Computed values

LaRu2Zn2C (P4/mmm) was studied in PBEsol, where its bulk elastic modulus equals 164 GPa.
Within r2SCAN, ScSn2TaO6 (Amm2) is found to have a formation energy per atom of -2.51 eV/atom.
Pd3Pt2Cu4 (C2/m) was studied in r2SCAN, where its density of states at the Fermi energy equals 0.61 per eV per atom.
Within r2SCAN, La4Au9Al13 (P-6m2) is found to have an abs. cross section per particle volume (small sphere in water, 400–700 nm) of 16 μm²/μm³ and an abs. cross section per particle volume (small sphere in water, 700–1350 nm) of 5.6 μm²/μm³.
Ba4FeRuO8 (Cmmm) was studied in r2SCAN+U, where its single-axis rms displacement u_rms (Ba, 0 K) equals 0.035 Å, its single-axis rms displacement u_rms (Fe, 0 K) equals 0.041 Å, its single-axis rms displacement u_rms (Ru, 0 K) equals 0.030 Å and its single-axis rms displacement u_rms (O, 0 K) equals 0.060 Å.
Within r2SCAN+U, CuMg2WO6 (P1) is found to have a shortest W–O bond length of 1.81 Å, a shortest Cu–O bond length of 1.89 Å and a shortest Mg–O bond length of 2.01 Å.
Cd2Zn3Se4Te (R3m) was studied in SevenNet-0 (machine-learned potential), where its elastic stiffness constant C44 equals 13.87 GPa, its ν_VRH equals 0.351, its aggregate compressional wave velocity VP equals 3.621 km s⁻¹, its vt (polycrystal) equals 1.735 km s⁻¹ and its ΘD (elastic) equals 193.4 K.
Within PBEsol+D3, ZnBi2Te (R3m) (remark: without LO-TO splitting) is found to have an ω_max(Γ) of 184 cm^-1.